Simulation summary

crystal, symmetry, system, method, result
(100) RuRhNi2 surface, "I-4m2, No. 119", thickness t = 3.6 Å, r2SCAN meta-GGA, work function 5.03 eV
Rb4P21I, Cmcm, "(010) surface, ending in half a plane of Rb over P", r²SCAN+rVV10, surface energy per unit area 0.24 J m-2